{"formula": "AuIn3O6", "sg": "P-1", "xc": "r2SCAN", "electrons per atom (filled shells, O 2p)": 4.9, "band centre from the valence band top (filled shells, O 2p) [eV]": -2.54}
{"formula": "amorphous BiAlTeOx (Bi:Al:Te = 35:19:46)", "xc": "r2SCAN+rVV10", "remark": "a learned potential made the glass", "electronic dielectric constant": 4.40, "static dielectric constant": 22.2}
{"formula": "Ba4PtTi2O10", "sg": "Cmce", "xc": "r2SCAN", "percent change of axes for 1 percent of volume (a)": 0.28, "percent change of axes for 1 percent of volume (b)": 0.30, "percent change of axes for 1 percent of volume (c)": 0.42}
{"formula": "K2TiHF7", "sg": "P21/m", "xc": "r2SCAN", "strongest infrared line [cm-1]": 3262, "strongest infrared line's intensity [km/mol]": 1872, "total infrared intensity [km/mol]": 5047, "highest polar longitudinal frequency [cm-1]": 3305}
{"formula": "BaAg2", "sg": "P6/mmm", "xc": "MS2", "formation energy [eV per atom]": -0.2}
{"formula": "Ni3Cu", "sg": "C2/m", "xc": "r2SCAN", "elastic constant (C44) [GPa]": 116, "elastic constant (C55) [GPa]": 93.0, "elastic constant (C66) [GPa]": 68.0, "elastic constant (C15) [GPa]": 16.7, "elastic constant (C25) [GPa]": 29.5, "elastic constant (C35) [GPa]": -47.0}
{"formula": "MgS", "sg": "R3m", "xc": "GW (G₀W₀@r2SCAN)", "calculated band gap [eV]": 5.6}
{"formula": "TiGeO3", "sg": "I4/m", "case": "electrons", "xc": "HSE06 + spin-orbit coupling", "Seebeck coefficient at 600 K (doping 1e+18 per cm³) [μV/K]": -601, "Seebeck coefficient at 600 K (doping 1e+19 per cm³) [μV/K]": -403, "Seebeck coefficient at 600 K (doping 1e+20 per cm³) [μV/K]": -213, "Seebeck coefficient at 600 K (doping 1e+21 per cm³) [μV/K]": -51}
{"formula": "Ba3TiSn2O9", "sg": "P-3m1", "xc": "rigid-ion Morse (force field)", "volume [Å³ per atom]": 14}
{"formula": "clinopyroxene CaZnGe2O6", "case": "mobile electrons", "xc": "HSE06 + spin-orbit coupling", "Seebeck coefficient at 300 K (doping 1e+18 per cm³) [μV/K]": -361, "Seebeck coefficient at 300 K (doping 1e+19 per cm³) [μV/K]": -175, "Seebeck coefficient at 300 K (doping 1e+20 per cm³) [μV/K]": -51}
{"formula": "iron monoboride", "sg": "P-6m2", "case": "+0.75% (11-20) biaxial strain", "xc": "r2SCAN", "lowest optical phonon at the zone centre (negative if imaginary) [cm⁻¹]": 556.6}
{"formula": "Bi12SiO20", "sg": "I23", "case": "Bi vacancy, in the growth that favours it most", "xc": "r2SCAN with HSE06 band edges", "formation energy with Fermi level in mid gap [eV]": 1.87}
{"formula": "SrSnTa2O7", "sg": "I-4m2", "xc": "r2SCAN + spin-orbit coupling", "remark": "The undoped crystal's own electrons and holes change the coefficient by 10 μV/K or more up to 10¹⁸ per cm³ at 600 K and up to 10¹⁹ at 900 K, and the second set's often at heavier doping and lower temperature too. Those values, of which some even have their sign reversed, hang on the gap, and on giving electrons and holes the same relaxation time. r2SCAN usually makes a gap too narrow. HSE06 gives these bands a gap of 1.33 eV", "undoped carriers of each sign (600 K) [per cm³]": 8.4e+16, "undoped carriers of each sign (900 K) [per cm³]": 1.5e+18}
{"formula": "KNaCuF6", "sg": "P312", "xc": "r2SCAN", "field gradient Vzz (F) [×10²¹ V/m²]": 26.7, "field gradient's asymmetry (F)": 0.06}
{"formula": "C2N2O6S2", "sg": "C2/c", "case": "under an applied pressure of 4.5 GPa", "xc": "HSE06+D3(BJ)", "electron effective mass [electron masses]": 2.99}
{"formula": "Hf3Zr3FeAl2", "sg": "P-62m", "xc": "r2SCAN", "states at the Fermi level per eV per atom of its element (Hf 5d)": 1.18, "states at the Fermi level per eV per atom of its element (Zr 4d)": 0.79, "states at the Fermi level per eV per atom of its element (Fe 3d)": 0.70, "states at the Fermi level per eV per atom of its element (Al 3p)": 0.32}